Computed values

Within DFT-HSE06, CuNiMn4Se8 [F-43m] is found to have a calculated electronic band gap of 0.00 eV.
intermetallic NaLi2YBi2 [P-3m1] was studied in DFT-HSE06, where its calculated electronic band gap equals 0.23 eV.
Within r²SCAN+rVV10, As2TeSe6 [C2/m] (for T = 300 K) (remark: metallic, and in good metals electrons carry most of the heat; the lattice part leaves out scattering by electrons, so may be too high) is found to have a phonon thermal conductivity along the a axis of 1.9 W/mK, a κph ∥ b of 3.5 W/mK and a lattice thermal conductivity κl in the c direction of 1.6 W/mK.
In experiments on Co0.25Ni0.75 (alloy, Fm-3m), the saturation moment per atom is 0.89 μB. L12 CoNi3 [Pm-3m] was studied in DFT-r2SCAN, where its net magnetization equals 1.04 μB/atom.
CeSI [Pbca] was studied in DFT-HSE06, where its calculated electronic band gap equals 2.78 eV.
Within DFT-r2SCAN, a (110)-oriented surface of titanium niobium nitride Ti7NbN8 [Fm-3m] (terminated by half a plane of Ti4N4 over Ti3NbN4) is found to have a work function φ of 3.61 eV.
Within Meep, on r²SCAN, SrIr2CdBi2 [P-4m2] (gap: HSE06, wavelength: 248, period: 100, width: 30, height: 150) is found to have an extinction ratio of the wire grid at 248 nm of 31.7 dB and a 248 nm transmittance as a wire-grid polarizer of 44 %.
amorphous La60Ti25Zr10Si5 oxide was studied in r²SCAN+rVV10 (remark: a learned potential made the glass), where its high-frequency relative permittivity (ε∞) equals 4.37 and its ε(0) equals 23.8.